Calculated properties

| crystal | symmetry | theory | electron–phonon coupling constant λ | percentage of the electron-phonon coupling constant λ from the three lowest branches [%] | critical temperature for superconductivity [K] | superconducting critical temperature Tc (anisotropic calculation) [K] | Sommerfeld constant γ including the electron-phonon factor (1 + λ) [mJ/(K² mol of formula units)] | electronic density of states N(EF) for both spin directions [per eV per atom] | measured |
|---|---|---|---|---|---|---|---|---|---|
| CrB-type NbB | Cmcm | DFT (r2SCAN) | 0.25 | 35 | 0.00 | 0.00 | 1.3 | 0.23 | superconducting temperature 8.25 K (Bf), Sommerfeld coefficient 1.55 mJ/(mol K²) |